Computed values

Calculations on monoclinic Ti2Si2O7 (space group No. 12) with DFT-HSE06 yield a highest vibration at Γ, without the longitudinal shift, in HSE06 of 1180 cm⁻¹, a scattering efficiency of the strongest Raman line above 50 cm⁻¹ in HSE06 of 288.8 10⁻⁹ per cm and steradian, a scattering efficiency of all the Raman lines above 50 cm⁻¹, longitudinal ones aside, in HSE06 of 510.2 10⁻⁹ per cm and steradian, a share of the strongest Raman line in the spectrum's area, in HSE06 of 57 % and a frequency of the strongest Raman line in HSE06 of 86 cm⁻¹.
Calculations on MgZrO3 (space group R3c) with DFT-HSE06 yield a highest vibration at Γ, without the longitudinal shift, in HSE06 of 752 cm⁻¹, a scattering efficiency of the strongest Raman line above 50 cm⁻¹ in HSE06 of 34.1 10⁻⁹ per cm and steradian, a scattering efficiency of all the Raman lines above 50 cm⁻¹, longitudinal ones aside, in HSE06 of 240.9 10⁻⁹ per cm and steradian and a share of the strongest Raman line in the spectrum's area, in HSE06 of 14 %.
Calculations on orthorhombic Sr2Fe(CN)2 (space group No. 72) with DFT-HSE06 yield a highest vibration at Γ, without the longitudinal shift, in HSE06 of 1485 cm⁻¹, a strength of the strongest infrared line in HSE06 of 7708 km/mol per formula unit, a strength per volume of all the infrared lines in HSE06 of 164.44 km/mol per Å³, a share of the strongest infrared line in the strength of all, in HSE06 of 47 % and a frequency of the strongest infrared line in HSE06 of 1303 cm⁻¹.